Computed values

crystal  space group  system  functional  remark  result
a-Hf0.41Al0.39Si0.2O0.81N0.66  -  -  r2SCAN+rVV10  a learned potential made the glass  harmonic heat capacity (100 K) 0.132 J/(g K); harmonic heat capacity (150 K) 0.208 J/(g K); harmonic heat capacity (200 K) 0.275 J/(g K); harmonic heat capacity (250 K) 0.329 J/(g K); harmonic heat capacity (300 K) 0.372 J/(g K); harmonic heat capacity (400 K) 0.431 J/(g K)
LiTb2CuO2Se2  P-4m2  -  r2SCAN shifted to the HSE06 gap  -  refractive index at 589 nm (across c) 2.60; refractive index at 589 nm (along c) 2.47
alpha-tin  #227  -2% uniaxial strain along [110]  LDA  -  density of states within about 0.2 eV of the Fermi level 0.087 states/eV per atom
(010) Ba2 Sn1 Zn1 surface  #11  9.6 Å film  PBEsol  -  surface ionization energy 1.6 eV